| formula | space group | case | method | result |
|---|---|---|---|---|
| monoclinic BaCsLiO7P2 | P21/c | - | r2SCAN | elastic constant (C46) -1.3 GPa |
| MgNi2O3 | Immm | (101) surface, ending in NiO over MgO, from the bulk band edges | HSE06 | surface electron affinity 1.2 eV |
| Ba4TiN4 | P-1 | interstitial N | r²SCAN with HSE06 band edges | transition level above valence band (+1/0) 0.56 eV; transition level below conduction band (+1/0) 1.11 eV; transition level above valence band (0/-1) 0.96 eV; transition level below conduction band (0/-1) 0.71 eV |
| cubic C3Er2O9 | I213 | - | r2SCAN | field gradient Vzz (C) 2.95 ×10²¹ V/m²; field gradient's asymmetry (C) 0.17 |